Simulation summary

r2SCAN+rVV10 shifted to the HSE06 gap gives ZnCeTlTe3 (No. 63) a calculated absorption onset relative to the band gap of 0.61 eV, a direct absorption edge (α = 10 μm⁻¹) of 3.41 eV, a linear absorption coefficient (direct transitions, 589 nm) of 0.00 per μm and a η_max of an ideal 0.5 μm thick solar cell (direct transitions only) of 7.6 %.
r2SCAN+rVV10 gives SnK2Te3 (No. 64) a C44 of 12.7 GPa, a C55 of 11.4 GPa and a C66 of 5.8 GPa.
DFT (r2SCAN) gives AlGa2Ca4 (No. 166) a plasma energy ħω_p of 3.11 eV, a √⟨v_F²⟩ of 5.41 ×10⁵ m/s, a ρ0λ product of 27.9 ×10⁻¹⁶ Ω m², a smallest intraband plasma frequency of 2.69 eV, an ωp,max of 3.30 eV and a ρ × λ (best axis) of 24.9 ×10⁻¹⁶ Ω m².
r2SCAN+rVV10 with HSE06 band edges predicts that an In-on-As antisite defect in In2Ca3As4 (No. 58) (Wyckoff site 4g, x = 0.23, y = 0.83, z = 0, growth conditions minimizing the defect's E_form) has a midgap formation energy of 1.56 eV.
DFT (r2SCAN) gives ScMn2SrAsO3 (No. 107) a largest atomic magnetic moment of 3.94 μ_B, a spontaneous magnetization of 0.00 T and an energy of the lowest non-ferromagnetic order relative to the ferromagnetic state of -161 meV per magnetic atom.
DFT (r2SCAN) gives Pt4Ni4Mn (No. 139) a Mn-3d N(EF) per eV per Mn atom of 0.32, a Ni-3d N(EF) per eV per Ni atom of 0.91 and a Pt-5d N(EF) per eV per Pt atom of 0.45.
r2SCAN+rVV10 with dielectric-dependent hybrid r2SCAN band edges predicts that tetragonal AlInP2(100) [zincblende (110)] deposited on cubic ZnSe(110) (remark: not checked against measurements) has a valence-band offset (AlInP2 minus ZnSe) of 0.64 eV and a conduction-band offset (AlInP2 minus ZnSe) of 0.26 eV.
DFT (r2SCAN) predicts that HoRbO2 (No. 166) (300 K) has an intragrain lattice thermal conductivity along a for a grain size of 100 nm of 7.9 W/m·K, a κL ∥ b (within one 100 nm grain) of 7.9 W/m·K and a c-axis lattice thermal conductivity of a single 100 nm grain of 3.3 W/m·K.